Simulation summary

Mo₄GaGeC₂ (#187), -3% uniaxial strain along [0001]
functional: PBEsol
DOS near E_F (about ±0.2 eV): 0.519 states/eV per atom
ΔE vs. the undeformed cell: 7.428 meV per atom
uniaxial stress (tension positive): -5.750 GPa

Hf₂CS (#166)
functional: r2SCAN+SOC
DOS near E_F (about ±0.2 eV): 0.287 states/eV per atom
Fermi-surface average of v_F: 4.087 10⁵ m/s
relative energy E_rel (reference: P63/mmc structure): 88.01 meV per atom

MoTaC₂ (#194), on the lattice of MoVC2
functional: HSE06
DOS near E_F (about ±0.2 eV): 0.352 states/eV per atom

PtRhB₂ (#119), at 4.5 GPa
functional: vdW-DF-cx
DOS near E_F (about ±0.2 eV): 0.497 states/eV per atom
Fermi-surface average of v_F: 4.595 10⁵ m/s

FeS (P-6m2), at 3 GPa
functional: r2SCAN
remark: not the ground state
DOS near E_F (about ±0.2 eV): 0.493 states/eV per atom
Fermi-surface average of v_F: 2.547 10⁵ m/s
spin polarization around the Fermi energy: -7.63 %
largest single-site spin moment (m_max): 3.466 μ_B
lab value: FeS (hexagonal) at ambient pressure: ordered moment 4 μB (for Fe, neutron diffraction)

Ti₂NiAs (001) surface (#11), 13.1 Å film
functional: LDA
DOS near E_F (about ±0.2 eV): 1.100 states/eV per atom

Sn₃Se₄ (#12)
functional: HSE06
DOS near E_F (about ±0.2 eV): 0.317 states/eV per atom

Mn₃Zn₂Ga₂ (100) surface (#12), 9.0 Å film
functional: r2SCAN
DOS near E_F (about ±0.2 eV): 0.548 states/eV per atom
spin polarization around the Fermi energy: -39.85 %
largest single-site spin moment (m_max): 3.606 μ_B

ZrCuGa (P-6m2), (11-20) surface, 4.1 Å film
functional: HSE06
DOS near E_F (about ±0.2 eV): 0.839 states/eV per atom

L12 TiPt₃, on the lattice of HfPt3
functional: WC
DOS near E_F (about ±0.2 eV): 0.456 states/eV per atom
Fermi-surface average of v_F: 2.392 10⁵ m/s

ordered Ge₀.₅Si₃.₅C (#44), +1.5% shear strain between [010] and [001]
functional: PBEsol
DOS near E_F (about ±0.2 eV): 0.094 states/eV per atom
ΔE vs. the undeformed cell: 1.105 meV per atom
tangential stress: 1.518 GPa

ZnAl (R-3m)
functional: PBEsol
DOS near E_F (about ±0.2 eV): 0.334 states/eV per atom
direction-averaged ω_p: 10.43 eV
basal-plane Drude plasma energy ħω_p: 10.06 eV
intraband plasma frequency ω_p (E ∥ c): 11.12 eV
product of resistivity and electron mean free path, averaged over directions: 6.612 10⁻¹⁶ Ω m²
ρ_0λ within the basal plane: 6.909 10⁻¹⁶ Ω m²

ErNiAl (101̄0) surface (#189), 6.0 Å film
functional: PBEsol
DOS near E_F (about ±0.2 eV): 2.627 states/eV per atom
spin polarization around the Fermi energy: -75.59 %
largest single-site spin moment (m_max): 2.584 μ_B

Ni₇Si (#225), -2.4% uniaxial strain along [111]
functional: SOGGA
DOS near E_F (about ±0.2 eV): 1.288 states/eV per atom
spin polarization around the Fermi energy: -58.01 %
largest single-site spin moment (m_max): 0.501 μ_B
ΔE vs. the undeformed cell: 7.032 meV per atom
uniaxial stress (tension positive): -9.179 GPa

CSi4 (I-4m2)
functional: r2SCAN
DOS near E_F (about ±0.2 eV): 0.063 states/eV per atom

LuIrAl (#189)
functional: r2SCAN
DOS near E_F (about ±0.2 eV): 0.559 states/eV per atom